r2SCAN with HSE06 band edges run on Ag3BO3 (space group R-3c), interstitial O (remark: further charges may be stable) finished: zero-phonon transition energy for electron capture by the q = -1 defect = 0.93 eV, structural relaxation energy after a defect of charge -1 captures an electron = 0.80 eV, average phonon energy for electron capture in charge state -1 = 56 meV, classical barrier for nonradiative electron capture in the -1 charge state = 0.01 eV
r2SCAN with HSE06 band edges run on MgCdO2 (space group Cm), O vacancy, site 2a at 0.31 0 0.46 (remark: further charges may be stable) finished: zero-phonon line for hole capture in charge state 0 = 1.24 eV, relaxation energy for hole capture in charge state 0 = 0.64 eV, average phonon energy for hole capture in charge state 0 = 35 meV, lower limit of the Huang-Rhys parameter for hole capture at q = 0 = 18.3, classical barrier height E_b for nonradiative h⁺ capture at q = 0 = 0.14 eV, emission peak energy for radiative hole capture in charge state 0 = 0.60 eV